Compound & Space group & Case & experiment & Theory & Remark & Result \\
\hline
orthorhombic ReBrCl₃ & Pbca & - & - & r²SCAN+rVV10 & - & largest atomic moment 1.61 μB; magnetisation 0.00 T; lead of parallel spins over the best other order -18 meV per magnetic atom \\
monoclinic CrSbTe₄ & C2/m & - & - & r²SCAN+rVV10 & - & nearest neighbours (Cr–Te) 2.74 Å; nearest neighbours (Sb–Te) 2.96 Å \\
trigonal Mo₂InRbO₈ & P3̄m1 & substitutional N on the O site (1-fold site), substituted fraction x = 1/24 & - & r2SCAN & - & substitution energy 5.4 eV \\
15R-SiC & - & [112̄0]–[11̄00] shear strain: +1.5% & unstrained SiC (15R, R3m): electron mass 1 m_e & GFN1-xTB (tight binding) & doubtful & electron effective mass 0.56 electron masses \\
hexagonal Ga₃RhNi₂Zr₃ & P6̄2m & - & - & r2SCAN & - & nearest neighbours (Ni–Ga) 2.56 Å; nearest neighbours (Rh–Ga) 2.57 Å; nearest neighbours (Zr–Ni) 2.73 Å \\
triclinic Bi₇Ba₁₀Sb₃O₃₀ & P1̄ & Sb-site vacancy, Wyckoff position 2i (0.2, 0.9, 0.7), at the chemical potential limit that most favours the defect & - & r²SCAN with HSE06 band edges & further charges may be stable & formation energy with Fermi level at valence band top (charge +3) 2.66 eV; formation energy with Fermi level at valence band top (charge +1) 2.77 eV; formation energy with Fermi level at valence band top (charge -1) 4.33 eV; formation energy with Fermi level at valence band top (charge -3) 6.04 eV \\
monoclinic Tb₃TlRb₂S₆ & C2/m & under an applied pressure of 0.5 GPa & - & PBEsol & - & longest distance from Tl to its first shell of neighbours 3.218 Å; change in volume -1.066 % \\
rhombohedral In₄Cu₂Ni & R3̄m & cell parameters taken from NiAu₂In₄ & - & r2SCAN & - & mean distance to the nearest neighbour 2.640 Å; mean distance from the Cu site to its 8 nearest neighbours 2.806 Å \\
trigonal RaRbF₆ & P3̄ & - & - & PET-MAD-S 1.6 (machine-learned potential) & - & transverse speed of sound in a polycrystal 1.838 km/s; elastic Debye temperature 240.9 K \\
Cs2CuI2Cl4 & I4/mmm & - & - & r²SCAN+rVV10 & - & sizes of spin moments (with spin-orbit coupling, Cu) 0.52 μB; net spin moment (with spin-orbit coupling) 1.00 μB per formula unit \\
tetragonal Au₂V₃ & I4/mmm & Si in dilute solid solution & - & r2SCAN & it replaces V; with a chemical potential of -0.09 eV for the replaced atom & heat of solution from its element -0.78 eV \\
MnRhIr3 & Cm & - & - & r2SCAN & - & formation energy -0.2 eV per atom \\